1. CdKRbF4 (space group I4mm): r2SCAN density-of-states mass of conduction electrons 0.54 mₑ, effective density of states at the conduction band edge at 300 K 9.9e+18 cm^-3, energy separation to the next conduction band 3.00 eV, effective hole mass 1.4 mₑ, hole density-of-states effective mass 3.2 mₑ, effective density of states in the valence band at 300 K 1.5e+20 cm^-3